Simulation summary

trigonal Ta2NiS4 in P-3m1 by DFT (LDA) (remark: doubtful) -> volume of the conventional unit cell (Z = 1) 109.0 Å³, volume per atom 15.58 Å³
triclinic TaNbPt14 in P-1 by DFT-PBEsol -> unit cell volume (16 atoms) 243.3 Å³
trigonal Au4Ti5N4 in P-3m1 by DFT-r2SCAN -> cell volume (13 atoms) 163.2 Å³
monoclinic U2CmO6 in Cc by r²SCAN+U -> unit cell volume (36 atoms) 490.7 Å³
monoclinic In2GeSe5 in Pc by r²SCAN+rVV10 -> cell volume (64 atoms) 1812 Å³
cubic Zr3TaC4 in Pm-3m by DFT-PBEsol -> cell volume V 97.56 Å³, number of atoms in the cell 8
Sr2Ag2CuO2Se2 in I4/mmm by MACE-MPA-0 (machine-learned potential) -> unit cell volume 334.8 Å³, number of formula units Z 2
rhombohedral Au2Ag3 in R-3m by EAM (force field) -> unit cell volume (hexagonal axes) 252.4 Å³, number of atoms in the cell 15
CsNiTe in Pnma by DFT-r2SCAN -> unit-cell volume (12 atoms) 408.0 Å³
TaNbW6 in Imm2 by PET-MAD-S 1.6 (machine-learned potential) -> conventional cell volume 262.5 Å³, number of formula units Z 2
orthorhombic HfNbTi2O8 in Cmm2 by DFT-PBEsol -> conventional cell volume (Z = 2) 269.8 Å³
monoclinic SrMnGa2O6 in C2/c by r²SCAN+U -> volume of the unit cell 485.2 Å³, number of formula units Z 4, volume per atom 12.13 Å³
rhombohedral Ti4VCN4 in R3m by GFN1-xTB (tight binding) -> unit cell volume (hexagonal axes) 265.9 Å³, number of atoms in the cell 30
Pt3Sc4GeO14 in R-3m by DFT-r2SCAN -> unit cell volume (hexagonal axes) 706.2 Å³, number of formula units Z 3
tetragonal TaV2Mo in P4/mmm by DFT-r2SCAN -> volume of the conventional unit cell (4 atoms) 60.04 Å³, volume per atom 15.01 Å³
hexagonal SmPd2Al3 in P6/mmm by rVV10 -> cell volume V 109.9 Å³, number of formula units Z 1